LiTl3U3Se8 in R-3m by r2SCAN+rVV10 -> nearest neighbours (U–Se) 2.81 Å, nearest neighbours (Li–Se) 2.89 Å, nearest neighbours (Tl–Se) 3.25 Å
Hf6RuTe2 in P-62m by r2SCAN meta-GGA -> nearest neighbours (Hf–Ru) 2.63 Å, nearest neighbours (Hf–Te) 2.97 Å